Computed values

formula & symmetry & theory & result \\
\hline
face-centered cubic lanthanum & - & AM05 & unit-cell volume (4 atoms) 140.4 Å³; volume per atom 35.09 Å³ \\
PtCuAl & Imm2, orthorhombic & DFT-PBEsol & cell volume 80.27 Å³; number of formula units Z 2 \\
LaY3Se6 & P2_1/m, monoclinic & r2SCAN+rVV10 & conventional cell volume (Z = 2) 539.0 Å³ \\
BiSbSSeTe & Pm, monoclinic & PET-OMat-S+D3(BJ) (machine-learned potential) & unit cell volume 285.6 Å³; number of atoms in the cell 10 \\
Zn3TeS2 & I-4m2, tetragonal & DFT-HSE06 & unit cell volume (Z = 2) 273.1 Å³ \\
Sc4As3Se & Cmmm, orthorhombic & DFT-r2SCAN & cell volume V 327.4 Å³; number of formula units Z 2 \\
Bi2Sn3As6 & R3m, rhombohedral & DFT-HSE06 & volume of the unit cell (hexagonal axes) 833.4 Å³; number of atoms in the cell 33 \\
IrGe & P6_3mc, hexagonal & optB88-vdW & cell volume (4 atoms) 85.96 Å³ \\
Cs2ZnRu(CN)6 & Fm-3m, cubic & DFT-r2SCAN & unit cell volume 1192 Å³; number of atoms in the cell 64 \\
γ-cuprous bromide & - & revPBE+D3 & unit-cell volume 175.7 Å³; number of formula units Z 4; volume per atom 21.96 Å³ \\
NbWMoSi6 & Fmm2, orthorhombic & DFT (LDA) & cell volume (36 atoms) 487.7 Å³ \\
Lu2BeO4 & Fddd, orthorhombic & DFT-r2SCAN & unit cell volume 651.3 Å³; number of formula units Z 8 \\
TaVSi4 & C222, orthorhombic & DFT (LDA) & unit cell volume (36 atoms) 474.5 Å³ \\
CdAlSbS & R3m, rhombohedral & r2SCAN+rVV10 & cell volume V (hexagonal axes) 324.0 Å³; number of atoms in the cell 12 \\
ErTmN2 & R-3m & r2SCAN+rVV10 & cell volume (hexagonal axes, 12 atoms) 165.1 Å³ \\
LiTaSiO5 & Cc, monoclinic & DFT-r2SCAN & volume of the conventional unit cell 381.8 Å³; number of formula units Z 4; volume per atom 11.93 Å³ \\